DFT results

Ag12GaSn3 [P4/mmm] / r²SCAN / ħω_p (intraband, unscreened): 7.42 eV / smallest principal Drude plasma energy ħω_p: 6.90 eV / plasmonic quality factor −ε1/ε2 at 633 nm: 2.9 / solar absorptance of an opaque sample: 19 % / T_lum (film thickness 10 nm): 43 % / energy width ΔE of the hyperbolic window: 0.00 eV
Y3Rh2Sn4 [C2/m] / r²SCAN / ħω_p (intraband, unscreened): 2.77 eV / smallest principal Drude plasma energy ħω_p: 2.05 eV / lowest bulk plasmon energy: 14.20 eV / solar absorptance of an opaque sample: 49 % / T_lum (film thickness 10 nm): 27 % / energy width ΔE of the hyperbolic window: 0.00 eV
monoclinic Sc3Au4Al7 [C2/m] / r²SCAN / ħω_p (intraband, unscreened): 3.57 eV / smallest principal Drude plasma energy ħω_p: 2.57 eV / lowest bulk plasmon energy: 14.93 eV / plasmonic quality factor −ε1/ε2 at 633 nm: 0.15 / solar absorptance of an opaque sample: 40 % / T_lum (film thickness 10 nm): 24 %
trigonal Ba3LaTa2O9 [P-3m1] / r²SCAN / ħω_p (intraband, unscreened): 2.61 eV / smallest principal Drude plasma energy ħω_p: 2.46 eV / lowest bulk plasmon energy: 1.21 eV / transparency bandwidth above the plasmon resonance: 0.00 eV / solar absorptance of an opaque sample: 79 % / T_lum (film thickness 10 nm): 96 %
monoclinic Ag7Al3 [Pm] / r²SCAN / ħω_p (intraband, unscreened): 6.87 eV / smallest principal Drude plasma energy ħω_p: 6.00 eV / plasmonic quality factor −ε1/ε2 at 633 nm: 1.2 / solar absorptance of an opaque sample: 22 % / T_lum (film thickness 10 nm): 27 % / energy width ΔE of the hyperbolic window: 0.00 eV
ScNi2Si2 [I4/mmm] / r²SCAN / ħω_p (intraband, unscreened): 5.09 eV / smallest principal Drude plasma energy ħω_p: 4.44 eV / lowest bulk plasmon energy: 18.27 eV / plasmonic quality factor −ε1/ε2 at 633 nm: 0.09 / solar absorptance of an opaque sample: 42 % / T_lum (film thickness 10 nm): 39 %
V2RhPd [P4/mmm] / r²SCAN / ħω_p (intraband, unscreened): 5.48 eV / smallest principal Drude plasma energy ħω_p: 4.92 eV / lowest bulk plasmon energy: 8.91 eV / plasmonic quality factor −ε1/ε2 at 633 nm: 0.14 / solar absorptance of an opaque sample: 35 % / T_lum (film thickness 10 nm): 12 %
orthorhombic La3Ni2Ag2Si4 [Immm] / r²SCAN / ħω_p (intraband, unscreened): 3.30 eV / smallest principal Drude plasma energy ħω_p: 2.52 eV / lowest bulk plasmon energy: 13.86 eV / solar absorptance of an opaque sample: 50 % / T_lum (film thickness 10 nm): 34 % / energy width ΔE of the hyperbolic window: 0.00 eV
SrMg10Zn2 [Fmmm] / r²SCAN / ħω_p (intraband, unscreened): 4.82 eV / smallest principal Drude plasma energy ħω_p: 4.32 eV / lowest bulk plasmon energy: 10.77 eV / plasmonic quality factor −ε1/ε2 at 633 nm: 1.5 / solar absorptance of an opaque sample: 18 % / T_lum (film thickness 10 nm): 22 %
tetragonal Ni5ZnTe [P4/mmm] / r²SCAN / ħω_p (intraband, unscreened): 2.28 eV / smallest principal Drude plasma energy ħω_p: 2.07 eV / lowest bulk plasmon energy: 17.44 eV / plasmonic quality factor −ε1/ε2 at 633 nm: 0.69 / solar absorptance of an opaque sample: 32 % / T_lum (film thickness 10 nm): 26 %
monoclinic Hf2NiGe2 [C2/m] / r²SCAN / ħω_p (intraband, unscreened): 2.82 eV / smallest principal Drude plasma energy ħω_p: 2.68 eV / lowest bulk plasmon energy: 18.63 eV / solar absorptance of an opaque sample: 48 % / T_lum (film thickness 10 nm): 23 % / energy width ΔE of the hyperbolic window: 0.00 eV
tetragonal Pt8In2As [P4/mmm] / r²SCAN / ħω_p (intraband, unscreened): 3.19 eV / smallest principal Drude plasma energy ħω_p: 2.94 eV / lowest bulk plasmon energy: 19.81 eV / plasmonic quality factor −ε1/ε2 at 633 nm: 0.22 / solar absorptance of an opaque sample: 37 % / T_lum (film thickness 10 nm): 14 %
tetragonal Nb3Ga2 [P4/mbm] / r²SCAN / ħω_p (intraband, unscreened): 3.71 eV / smallest principal Drude plasma energy ħω_p: 3.13 eV / lowest bulk plasmon energy: 19.20 eV / solar absorptance of an opaque sample: 45 % / T_lum (film thickness 10 nm): 23 % / energy width ΔE of the hyperbolic window: 0.00 eV
LaScPt2Zn [I-4m2] / r²SCAN / ħω_p (intraband, unscreened): 3.78 eV / smallest principal Drude plasma energy ħω_p: 3.49 eV / lowest bulk plasmon energy: 11.95 eV / plasmonic quality factor −ε1/ε2 at 633 nm: 0.19 / solar absorptance of an opaque sample: 43 % / T_lum (film thickness 10 nm): 41 %
La2MgZn5 [Cmcm] / r²SCAN / ħω_p (intraband, unscreened): 2.70 eV / smallest principal Drude plasma energy ħω_p: 1.98 eV / lowest bulk plasmon energy: 11.90 eV / plasmonic quality factor −ε1/ε2 at 633 nm: 0.18 / solar absorptance of an opaque sample: 36 % / T_lum (film thickness 10 nm): 24 %
orthorhombic PtInAl [Pnma] / r²SCAN / ħω_p (intraband, unscreened): 5.50 eV / smallest principal Drude plasma energy ħω_p: 4.98 eV / lowest bulk plasmon energy: 15.20 eV / plasmonic quality factor −ε1/ε2 at 633 nm: 0.45 / solar absorptance of an opaque sample: 32 % / T_lum (film thickness 10 nm): 26 %
ZrNb2Ru3 [P4/mmm] / r²SCAN / ħω_p (intraband, unscreened): 4.95 eV / smallest principal Drude plasma energy ħω_p: 4.46 eV / lowest bulk plasmon energy: 11.32 eV / solar absorptance of an opaque sample: 41 % / T_lum (film thickness 10 nm): 16 % / energy width ΔE of the hyperbolic window: 0.00 eV
CuZn4 [I4/m] / r²SCAN / ħω_p (intraband, unscreened): 9.25 eV / lowest bulk plasmon energy: 12.27 eV / plasmonic quality factor −ε1/ε2 at 633 nm: 1.1 / solar absorptance of an opaque sample: 19 % / T_lum (film thickness 10 nm): 15 % / energy width ΔE of the hyperbolic window: 0.00 eV
La2AuAl2 [C2/m] / r²SCAN / ħω_p (intraband, unscreened): 2.40 eV / smallest principal Drude plasma energy ħω_p: 2.18 eV / lowest bulk plasmon energy: 12.21 eV / plasmonic quality factor −ε1/ε2 at 633 nm: 0.05 / solar absorptance of an opaque sample: 42 % / T_lum (film thickness 10 nm): 24 %
trigonal Zr8O2N [P-3m1] / r²SCAN / ħω_p (intraband, unscreened): 3.16 eV / smallest principal Drude plasma energy ħω_p: 2.10 eV / lowest bulk plasmon energy: 15.72 eV / solar absorptance of an opaque sample: 44 % / T_lum (film thickness 10 nm): 23 % / energy width ΔE of the hyperbolic window: 0.00 eV
tetragonal Sr2Au3GaSn4 [P-4m2] / r²SCAN / ħω_p (intraband, unscreened): 4.48 eV / smallest principal Drude plasma energy ħω_p: 2.94 eV / lowest bulk plasmon energy: 12.01 eV / plasmonic quality factor −ε1/ε2 at 633 nm: 0.05 / solar absorptance of an opaque sample: 40 % / T_lum (film thickness 10 nm): 27 %
tetragonal MoFeNi2 [I4/mmm] / r²SCAN / ħω_p (intraband, unscreened): 4.15 eV / smallest principal Drude plasma energy ħω_p: 4.07 eV / lowest bulk plasmon energy: 15.27 eV / solar absorptance of an opaque sample: 38 % / T_lum (film thickness 10 nm): 12 % / energy width ΔE of the hyperbolic window: 0.00 eV
Mg4Rh2Ag3 [P-3m1] / r²SCAN / ħω_p (intraband, unscreened): 5.35 eV / smallest principal Drude plasma energy ħω_p: 4.61 eV / lowest bulk plasmon energy: 10.68 eV / plasmonic quality factor −ε1/ε2 at 633 nm: 0.90 / solar absorptance of an opaque sample: 32 % / T_lum (film thickness 10 nm): 37 %
cubic Ta6VAl [Pm-3] / r²SCAN / ħω_p (intraband, unscreened): 3.26 eV / lowest bulk plasmon energy: 20.79 eV / plasmonic quality factor −ε1/ε2 at 633 nm: 0.17 / solar absorptance of an opaque sample: 35 % / T_lum (film thickness 10 nm): 17 % / average interband ε₂ between 800 and 2500 nm: 60
monoclinic Hf4NS5 [C2/m] / r²SCAN / ħω_p (intraband, unscreened): 2.63 eV / smallest principal Drude plasma energy ħω_p: 1.27 eV / lowest bulk plasmon energy: 1.38 eV / transparency bandwidth above the plasmon resonance: 0.15 eV / solar absorptance of an opaque sample: 57 % / T_lum (film thickness 10 nm): 29 %
tetragonal Pt7GaGe2 [I4/mmm] / r²SCAN / ħω_p (intraband, unscreened): 4.11 eV / smallest principal Drude plasma energy ħω_p: 3.96 eV / lowest bulk plasmon energy: 19.90 eV / plasmonic quality factor −ε1/ε2 at 633 nm: 0.01 / solar absorptance of an opaque sample: 39 % / T_lum (film thickness 10 nm): 17 %
hexagonal Hf2Ta3Ru [P6_3/mmc] / r²SCAN / ħω_p (intraband, unscreened): 3.03 eV / smallest principal Drude plasma energy ħω_p: 2.07 eV / lowest bulk plasmon energy: 19.39 eV / plasmonic quality factor −ε1/ε2 at 633 nm: 0.14 / solar absorptance of an opaque sample: 38 % / T_lum (film thickness 10 nm): 17 %
hexagonal MgIrZnSi [P-6m2] / r²SCAN / ħω_p (intraband, unscreened): 5.42 eV / smallest principal Drude plasma energy ħω_p: 1.32 eV / lowest bulk plasmon energy: 18.19 eV / solar absorptance of an opaque sample: 49 % / energy width ΔE of the hyperbolic window: 0.57 eV
tetragonal Y2Ga5Al [I4/mmm] / r²SCAN / ħω_p (intraband, unscreened): 6.57 eV / lowest bulk plasmon energy: 14.32 eV / plasmonic quality factor −ε1/ε2 at 633 nm: 0.33 / solar absorptance of an opaque sample: 30 % / T_lum (film thickness 10 nm): 12 % / energy width ΔE of the hyperbolic window: 0.00 eV
orthorhombic CoNbTe5 [Cmcm] / r²SCAN+rVV10 / ħω_p (intraband, unscreened): 2.84 eV / smallest principal Drude plasma energy ħω_p: 1.95 eV / lowest bulk plasmon energy: 18.39 eV / solar absorptance of an opaque sample: 54 % / T_lum (film thickness 10 nm): 31 % / energy width ΔE of the hyperbolic window: 0.00 eV
orthorhombic LaMgNiZn2 [Imm2] / r²SCAN / ħω_p (intraband, unscreened): 5.17 eV / smallest principal Drude plasma energy ħω_p: 4.70 eV / lowest bulk plasmon energy: 12.23 eV / plasmonic quality factor −ε1/ε2 at 633 nm: 0.30 / solar absorptance of an opaque sample: 32 % / T_lum (film thickness 10 nm): 24 %
tetragonal Ba5Zn4Ga [P4/mmm] / r²SCAN / ħω_p (intraband, unscreened): 4.12 eV / smallest principal Drude plasma energy ħω_p: 3.50 eV / lowest bulk plasmon energy: 3.57 eV / transparency bandwidth above the plasmon resonance: 0.00 eV / plasmonic quality factor −ε1/ε2 at 633 nm: 0.39 / solar absorptance of an opaque sample: 35 %